Computed values

compound & space group & functional & result \\
\hline
triclinic Mg₂FeTeO₆ & P1 & r²SCAN+U & elastic constant (C44) 54.9 GPa; elastic constant (C55) 64.0 GPa; elastic constant (C66) 79.5 GPa; elastic constant (C14) -0.6 GPa; elastic constant (C15) 9.1 GPa; elastic constant (C16) 3.2 GPa \\
stibnite-type BiSbSe₃ & - & r²SCAN+rVV10 & elastic constant (C44) 26.9 GPa; elastic constant (C55) 19.5 GPa; elastic constant (C66) 5.7 GPa \\
monoclinic KHAs₂O₆ & P2₁/c & r2SCAN & elastic constant (C44) 40.9 GPa; elastic constant (C55) 12.8 GPa; elastic constant (C66) 24.8 GPa; elastic constant (C15) 4.4 GPa; elastic constant (C25) -1.8 GPa; elastic constant (C35) -0.7 GPa \\
tetragonal Pt₉ZnSn₂ & P4/mmm & r2SCAN & elastic constant (C11) 312 GPa; elastic constant (C12) 182 GPa; elastic constant (C13) 185 GPa; elastic constant (C33) 306 GPa; elastic constant (C44) 82.9 GPa; elastic constant (C66) 82.3 GPa \\